DFT results

crystal	space group	method	result
BaMnP2O7	P-1	r2SCAN+U	unit cell volume (Z = 2) 292.6 Å³
Sc6AlGaO2	Fmmm	BEEF-vdW	unit cell volume (40 atoms) 689.4 Å³; volume per atom 17.23 Å³
RaSrNI	R-3m	r2SCAN+rVV10	unit cell volume (hexagonal axes, 24 atoms) 721.0 Å³
BeAg2TiS4	I-42m	PBEsol	unit cell volume (Z = 2) 312.2 Å³